| Crystal | Symmetry | Method | Result |
|---|---|---|---|
| tetragonal Mn3FeN4 | I-42m | r²SCAN | N_3d(EF) of Mn in states/(eV·Mn atom) 0.24; N_3d(EF) of Fe in states/(eV·Fe atom) 0.22; N_2p(EF) of N in states/(eV·N atom) 0.14 |
| NbNiRhPt | I-4m2 | r²SCAN | N_4d(EF) of Nb in states/(eV·Nb atom) 0.65; N_3d(EF) of Ni in states/(eV·Ni atom) 1.12; N_4d(EF) of Rh in states/(eV·Rh atom) 0.61; N_5d(EF) of Pt in states/(eV·Pt atom) 0.35 |
| orthorhombic Ba2ScP2 | Ibam | r2SCAN+rVV10 | N_5d(EF) of Ba in states/(eV·Ba atom) 0.83; N_3d(EF) of Sc in states/(eV·Sc atom) 1.42; N_3p(EF) of P in states/(eV·P atom) 0.078 |
| CaEuCu2Sb2 | P-3m1 | r²SCAN | N_3d(EF) of Ca in states/(eV·Ca atom) 0.050; N_5d(EF) of Eu in states/(eV·Eu atom) 0.26; N_4f(EF) of Eu in states/(eV·Eu atom) 0.29; N_3d(EF) of Cu in states/(eV·Cu atom) 0.021; N_5s(EF) of Sb in states/(eV·Sb atom) 0.003; N_5p(EF) of Sb in states/(eV·Sb atom) 0.064 |
| rhombohedral Sc2Fe2Co15 | R-3m | r²SCAN | N_3d(EF) of Sc in states/(eV·Sc atom) 0.43; N_3d(EF) of Fe in states/(eV·Fe atom) 0.48; N_3d(EF) of Co in states/(eV·Co atom) 0.62 |
| monoclinic SrLa4Te5 | C2/m | r2SCAN+rVV10 | N_4d(EF) of Sr in states/(eV·Sr atom) 0.29; N_5d(EF) of La in states/(eV·La atom) 0.93; N_4f(EF) of La in states/(eV·La atom) 0.21; N_5s(EF) of Te in states/(eV·Te atom) 0.003; N_5p(EF) of Te in states/(eV·Te atom) 0.060 |
| orthorhombic ScMg2Al | Pmmm | r²SCAN | N_3d(EF) of Sc in states/(eV·Sc atom) 0.91; N_3p(EF) of Al in states/(eV·Al atom) 0.42 |
| tetragonal La2Pt2Te | P4/mbm | r2SCAN+rVV10 | N_5d(EF) of La in states/(eV·La atom) 0.33; N_4f(EF) of La in states/(eV·La atom) 0.049; N_5d(EF) of Pt in states/(eV·Pt atom) 0.088; N_5s(EF) of Te in states/(eV·Te atom) 0.019; N_5p(EF) of Te in states/(eV·Te atom) 0.15 |
| La2ZnTe | Cmcm | r2SCAN+rVV10 | N_5d(EF) of La in states/(eV·La atom) 0.85; N_4f(EF) of La in states/(eV·La atom) 0.11; N_3d(EF) of Zn in states/(eV·Zn atom) 0.009; N_5s(EF) of Te in states/(eV·Te atom) 0.008; N_5p(EF) of Te in states/(eV·Te atom) 0.078 |
| orthorhombic CuInZrTeSe2 | Cmcm | r2SCAN+rVV10 | N_4p(EF) of Se in states/(eV·Se atom) 0.006 |
| hexagonal BaRh3Cu2 | P6/mmm | r²SCAN | N_5d(EF) of Ba in states/(eV·Ba atom) 0.14; N_4d(EF) of Rh in states/(eV·Rh atom) 0.87; N_3d(EF) of Cu in states/(eV·Cu atom) 0.19 |
| orthorhombic Y5P4Te | Immm | r²SCAN | N_4d(EF) of Y in states/(eV·Y atom) 0.30; N_3p(EF) of P in states/(eV·P atom) 0.052; N_5s(EF) of Te in states/(eV·Te atom) 0.002; N_5p(EF) of Te in states/(eV·Te atom) 0.044 |
| monoclinic V2CrGa2 | C2/m | r²SCAN | N_3d(EF) of V in states/(eV·V atom) 0.56; N_3d(EF) of Cr in states/(eV·Cr atom) 0.52; N_4s(EF) of Ga in states/(eV·Ga atom) 0.019; N_4p(EF) of Ga in states/(eV·Ga atom) 0.13 |
| L12 lanthanum tristannide | - | r²SCAN | N_5d(EF) of La in states/(eV·La atom) 0.52; N_4f(EF) of La in states/(eV·La atom) 0.26; N_5s(EF) of Sn in states/(eV·Sn atom) 0.099; N_5p(EF) of Sn in states/(eV·Sn atom) 0.54 |
| cubic MgAg2Al | Fm-3m | r²SCAN | N_4d(EF) of Ag in states/(eV·Ag atom) 0.034; N_3p(EF) of Al in states/(eV·Al atom) 0.41 |
| orthorhombic hafnium metal (Hf) | Fmm2 | r²SCAN | N_5d(EF) of Hf in states/(eV·Hf atom) 1.05 |